InMoO6 (Imm2) / r2SCAN+rVV10 / unit cell volume: 224.0 Å³ / number of atoms in the cell: 16 / volume per atom: 14.00 Å³
lithium tungstate-IV (C2/c) / r²SCAN / unit cell volume: 287.8 Å³ / number of formula units Z: 4 / volume per atom: 10.28 Å³
W5Si3-type Cr5Si3 / GGA-PBE / unit cell volume: 376.6 Å³ / number of atoms in the cell: 32
Sn2PbSrO6 (Amm2) / GGA-PBEsol / unit cell volume (20 atoms): 269.3 Å³